First-principles data

Crystal	Space group	Case	Theory	Remark	Result
boron disulfide	P2₁/c, no. 14	P on the S site, site 4e at 0.39 0.74 0.78	DD-RSH-CAM	-	charge-state transition level (+1/0) referenced to the VBM 0.91 eV; donor ionization energy (+1/0) 3.25 eV; acceptor ionization energy (0/−1) 2.64 eV; charge-state transition level (0/−1) under the CBM 1.52 eV
Bi₂MnHf₄	I4/mcm, no. 140	-	DFT-r2SCAN	-	Hf 5d orbital occupancy per atom 3.1; occupied Hf 5d band centre relative to EF -2.08 eV; Mn 3d orbital occupancy per atom 5.8; occupied Mn 3d band centre relative to EF -2.35 eV; Bi 6s orbital occupancy per atom 1.7; occupied Bi 6s band centre relative to EF -11.36 eV
CrB-type VB	Cmcm	-0.8% uniaxial strain along [010]	PET-OMAD-S (machine-learned potential)	without LO-TO splitting	highest-frequency Γ mode without LO–TO splitting 780 1/cm
tricalcium tungstate	R3, no. 146	-	r2SCAN+rVV10	-	bulk modulus B0 123 GPa
CdHgMg₂Te₄	I4̄2m, no. 121	-	DD-r2SCANH with spin-orbit coupling	-	energy by which the lowest direct gap exceeds the band gap with the DD-r2SCANH functional 0.00 eV
Ga₄Pt₃Pd	R3, no. 146	-	DFT-r2SCAN	metallic, and in good metals electrons carry most of the heat	Pugh's ductility index (B/G) 2.81; longitudinal sound velocity vL 4.40 km/s; shear wave velocity 2.16 km/s; vm 2.43 km/s; θ_Debye 294 K; minimum lattice thermal conductivity 0.80 W/(m K)
Mg2Sc2Zr6C3N7	P-3m1	dilute Cu solute	DFT-r2SCAN	-	enthalpy of solution of Cu 2.04 eV; Cu solution enthalpy at saturation 2.18 eV; Cu-induced volume change per dopant atom 5.2 Å3; enthalpy of solution at saturation relative to that from the pure element 0.14 eV
Ba2AlNbO6	Fm-3m	at 3 GPa	DFT-PBEsol	-	theoretical smallest valence-to-conduction band gap at the same k-point 3.117 eV
AlKH₂	Cmcm, no. 63	-	r2SCAN shifted to the HSE06 gap	-	real part of the refractive index for E ∥ a at 589 nm 2.01; refractive index along the b axis at 589 nm 2.07; n (E ∥ c, λ = 589 nm) 4.14
TlFeF6	P-31c	-	r2SCAN+U	-	theoretical minimum direct energy gap 3.25 eV; theoretical band gap in the presence of spin-orbit coupling 3.25 eV
LaCrZr2N4	Cmcm	-	DFT-r2SCAN	-	free-carrier plasma frequency 1.68 eV; root-mean-square Fermi velocity 2.33 ×10⁵ m/s; ρλ 48.3 ×10⁻¹⁶ Ω m²; smallest principal plasma frequency 0.88 eV; largest principal value of ωp 2.43 eV; ρ0λ along the best axis 27.6 ×10⁻¹⁶ Ω m²
MgZn4S5	P3m1	-	DFT-r2SCAN	without LO-TO splitting	highest-frequency Γ mode without LO–TO splitting 421 1/cm
orthorhombic silicon diphosphide	Pbam, no. 55	electrons	r2SCAN with spin–orbit coupling	-	thermoelectric power at 900 K and a carrier density of 1e+18 cm⁻³ -708 μV/K; thermoelectric power at 900 K and a carrier density of 1e+19 cm⁻³ -511 μV/K; thermoelectric power at 900 K and a carrier density of 1e+20 cm⁻³ -315 μV/K; thermoelectric power at 900 K and a carrier density of 1e+21 cm⁻³ -136 μV/K
alpha-Zn₂BaAs₂	Pnma, no. 62	Al on the Zn site, site 4c at 0.05 0.25 0.62	DFT-HSE06	further charges may be stable	charge-state transition level (+1/0) referenced to the VBM 0.78 eV; donor ionization energy (+1/0) 0.00 eV
Al₇Au₃Nd	R3̄c, no. 167	-	DFT-r2SCAN	-	free-carrier plasma frequency 3.58 eV; root-mean-square Fermi velocity 7.07 ×10⁵ m/s; ρλ 28.1 ×10⁻¹⁶ Ω m²; smallest principal plasma frequency 2.23 eV; largest principal value of ωp 4.09 eV; ρ0λ along the best axis 22.1 ×10⁻¹⁶ Ω m²
Heusler GaVRu₂	-	-	DFT-r2SCAN	-	electron–phonon mass-enhancement parameter λ 0.10; share of the total EPC constant due to the three lowest-frequency phonon branches 27 %; superconducting transition temperature 0.00 K; anisotropic Tc 0.00 K; γ (with electron-phonon mass enhancement) 1.4 mJ/(K² mol of formula units); DOS at EF summed over both spin channels 0.13 per eV per atom
ScPtBi	F-43m	-	DFT-r2SCAN	-	mean force-constant self-term for Sc 114 N/m; mean force-constant self-term for Pt 131 N/m; mean force-constant self-term for Bi 156 N/m
Ga₃Sr₃SbSi₂O₁₄	P321, no. 150	holes	HSE06 with spin–orbit coupling	The holes are so heavy that they may hop rather than move in bands, which the calculation assumes	maximum power factor divided by relaxation time at 300 K 11 ×10¹⁰ W/(m K² s); maximum power factor divided by relaxation time at 600 K 12 ×10¹⁰ W/(m K² s); maximum power factor divided by relaxation time at 900 K 12 ×10¹⁰ W/(m K² s)
PbZrO3	Pbam	interstitial H, in the growth that favours it most	r2SCAN with HSE06 band edges	further charges may be stable	formation energy E_f of the defect with charge +1 for a Fermi level at the top of the valence band -1.17 eV; formation energy E_f of the defect with charge -1 for a Fermi level at the top of the valence band 4.71 eV
La₅Se₇	C2/m, no. 12	-	r2SCAN+rVV10	-	shortest La–Se distance 2.93 angstrom
Sc2Ti2O7	C2/m	at 300 K	DFT-r2SCAN	-	lattice thermal conductivity 6.9 W/(m K); phonon thermal conductivity of the isotopically pure crystal 6.9 W/(m K); phonon thermal conductivity κph in grains of size 100 nm 4.7 W/(m K); phonon thermal diffusivity Dph 2.9 mm²/s; isochoric heat capacity Cv 2.35 MJ/(m³ K); heat-capacity-weighted anharmonic phonon linewidth as a percentage of frequency 2.9
zincite (zinc(II) oxide)	-	In on the Zn site neighboring a Zn vacancy	DFT-r2SCAN	-	E_rel (lowest found at r = 4.56 Å, q = -1, zero at the nearest pair) 0.37 eV
In₃CuSc₄	P4/mmm, no. 123	-	DFT-r2SCAN	-	imaginary part of the interband dielectric function at 3 eV 13; imaginary part of the interband dielectric function at 5 eV 11
Fd-3m ZnAl2O4(110) on Pca21 Bi2MoO6(100)	-	-	r2SCAN+rVV10	-	work of separation W_sep 1.89 J/m²; minimum atom–atom distance between film and substrate 1.84 angstrom; dipole-induced potential shift at the interface -0.01 eV
Aurivillius-phase strontium bismuth niobate	Cmc2₁, no. 36	Sn on the Bi site, in the growth that favours it most	r2SCAN with HSE06 band edges	-	defect formation energy at mid-gap 0.91 eV
MgSi2B2	P-3m1	-	DFT (LDA)	-	volume per atom 11.7 Å^3/atom
PtIrCaSi₂	I4̄m2, no. 119	-	MACE-MPA-0 (machine-learned potential)	-	E_f -0.89 eV per atom
Sc5Ni2Bi	I4/mcm	-	DFT-r2SCAN	-	total DOS at the Fermi energy calculated with SOC 1.04 per eV per atom
Ta₆HfMg₃O₂₀	Cmmm, no. 65	-	DFT-HSE06	-	theoretical energy band gap 4.52 eV
Fe₃ScB₄	Cmcm, no. 63	-	DFT-r2SCAN	-	free-carrier plasma frequency 2.19 eV; root-mean-square Fermi velocity 2.35 ×10⁵ m/s; ρλ 25.9 ×10⁻¹⁶ Ω m²; smallest principal plasma frequency 1.40 eV; largest principal value of ωp 2.85 eV; ρ0λ along the best axis 18.1 ×10⁻¹⁶ Ω m²
barium triselenide	Cmcm, no. 63	-	r2SCAN+rVV10 shifted to the HSE06 gap	-	theoretical excess of the optical onset over the energy gap 0.01 eV; threshold energy for direct absorption of 10 per micrometer 2.79 eV; coefficient of direct absorption for 589 nm light 4.3 per μm; theoretical maximum power conversion efficiency of a 0.5 μm thick solar cell from direct absorption 29.3 %
Sn₃Sc₄La₂O₂	I4/mmm, no. 139	-	DFT-r2SCAN	-	imaginary part of the interband dielectric function at 0.5 eV 28; imaginary part of the interband dielectric function at 0.75 eV 20; imaginary part of the interband dielectric function at 1 eV 16; imaginary part of the interband dielectric function at 1.25 eV 15; imaginary part of the interband dielectric function at 1.5 eV 13; imaginary part of the interband dielectric function at 2 eV 14